First-principles data

When Rb₂FeTe₂ (space group No. 72) is calculated with r²SCAN+rVV10, the cell volume V (20 atoms) is 748.0 Å³.

We ran PET-OMat-S (machine-learned potential) on ZrGe₂C₃ (space group No. 44) and found that its unit cell volume (Z = 2) is 164.2 Å³ and its volume per atom is 13.69 Å³.

When 2H delafossite CuGaO₂ is calculated with PBE+D3(BJ), the unit cell volume (Z = 2) is 89.29 Å³ and the volume per atom is 11.16 Å³.

When EuSe2 (space group I4/mcm) is calculated with optB86b-vdW, the cell volume V is 303.1 Å³, the number of atoms in the cell is 12 and the volume per atom is 25.26 Å³.

We ran SevenNet-l3i5 (machine-learned potential) on ScAlO₃ (space group No. 155) and found that its cell volume V (hexagonal axes) is 310.2 Å³ and its number of formula units Z is 6.

When Tl₂InTiCl₆ (space group No. 148) is calculated with MACE-MPA-0 (machine-learned potential), the cell volume (hexagonal axes) is 938.3 Å³ and the number of atoms in the cell is 30.

We ran SevenNet-0 (machine-learned potential) on Sn3O4 (space group Pbam) (remark: doubtful: it relaxed to a cell whose proportions differ from the given one's by over 8%) and found that its conventional cell volume (Z = 2) is 236.0 Å³ and its volume per atom is 16.86 Å³.

We ran AM05 on Sn₃Bi (space group No. 122) and found that its volume of the conventional unit cell (Z = 4) is 462.5 Å³ and its volume per atom is 28.91 Å³.

When CaSb₃O₆ (space group No. 148) is calculated with DFT (r2SCAN), the volume of the unit cell (hexagonal axes, 60 atoms) is 951.0 Å³.

We ran DFT-PBEsol on Al₂PoTe₂ (space group No. 44) and found that its unit cell volume (Z = 2) is 320.7 Å³ and its volume per atom is 32.07 Å³.

We ran r²SCANh on Ca₅Pd₇O₁₂ (space group No. 51) and found that its unit cell volume (48 atoms) is 569.8 Å³.

We ran DFT (LDA) on Ga4NAs3 (space group Cm) and found that its unit-cell volume (Z = 2) is 306.0 Å³ and its volume per atom is 19.13 Å³.

We ran DFT (r2SCAN) on Cd₃MgS₄ (space group No. 166) and found that its unit cell volume (hexagonal axes) is 472.1 Å³ and its number of formula units Z is 3.

We ran DFT-PBEsol on ScPb₂TaO₆ (space group No. 38) and found that its unit-cell volume is 272.6 Å³ and its number of atoms in the cell is 20.

We ran r²SCAN+rVV10 on Sr₂BiSbSe₅ (space group No. 36) and found that its unit cell volume (Z = 4) is 1043 Å³ and its volume per atom is 28.97 Å³.

We ran DFT (r2SCAN) on Be₁₈Si₅C₁₄ (space group No. 115) and found that its unit cell volume (37 atoms) is 284.9 Å³.

We ran MACE-MPA-0 (machine-learned potential) on ScAuAl (space group No. 216) and found that its conventional cell volume (Z = 4) is 254.7 Å³ and its volume per atom is 21.22 Å³.

We ran r²SCAN+U on stoiberite (Cu₅V₂O₁₀) and found that its volume of the conventional unit cell (Z = 4) is 795.6 Å³ and its volume per atom is 11.70 Å³.

We ran WC on KLiMgTe2 (space group I-4m2) and found that its unit-cell volume is 302.0 Å³ and its number of atoms in the cell is 10.

When Ta₃Al₂Si₄ (space group No. 5) is calculated with DFT (r2SCAN), the conventional cell volume is 270.7 Å³ and the number of formula units Z is 2.

We ran PET-MAD-S 1.6+D3(BJ) (machine-learned potential) on SrMg₂F₆ (space group No. 162) and found that its conventional cell volume is 121.3 Å³, its number of formula units Z is 1 and its volume per atom is 13.48 Å³.

We ran MACE-MPA-0 (machine-learned potential) on Ta₃WFe₂ (space group No. 123) and found that its unit cell volume is 92.22 Å³ and its number of atoms in the cell is 6.

We ran MACE-MPA-0 (machine-learned potential) on Fe₂AsBr (space group No. 160) (remark: not the ground state; doubtful: it relaxed to a cell whose proportions differ from the given one's by over 8%) and found that its volume of the conventional unit cell (hexagonal axes) is 226.6 Å³, its number of atoms in the cell is 12 and its volume per atom is 18.89 Å³.

When Fe₂PtSi (space group No. 216) is calculated with DFT (r2SCAN), the volume of the conventional unit cell is 203.2 Å³ and the number of atoms in the cell is 16.

We ran DFT (r2SCAN) on Ba₂Cu₂TeSeF₂ (space group No. 99) and found that its unit-cell volume (8 atoms) is 174.0 Å³.

We ran DFT (LDA) on B2 TiOs (space group No. 221) and found that its volume of the unit cell (2 atoms) is 28.08 Å³ and its volume per atom is 14.04 Å³.

When ZrC₂O₅ (space group No. 2) is calculated with HSE06+D3, the volume of the conventional unit cell (Z = 8) is 844.8 Å³.

We ran r²SCAN+SOC on MgCd₂Be₂Te₅ (space group No. 119) and found that its unit cell volume is 590.9 Å³, its number of atoms in the cell is 20 and its volume per atom is 29.54 Å³.

We ran DFT (r2SCAN) on Cs₂NaAmF₆ (space group No. 225) and found that its unit cell volume is 772.0 Å³, its number of formula units Z is 4 and its volume per atom is 19.30 Å³.

When half-Heusler TiCoSb is calculated with LAK, the cell volume V is 208.8 Å³ and the number of formula units Z is 4.

When Na3CrO3F3 (space group R3) is calculated with r²SCAN+rVV10, the unit cell volume (hexagonal axes) is 362.4 Å³, the number of atoms in the cell is 30 and the volume per atom is 12.08 Å³.

When U2PN2 (space group P-3m1) is calculated with DFT (LDA), the unit cell volume (Z = 1) is 76.40 Å³.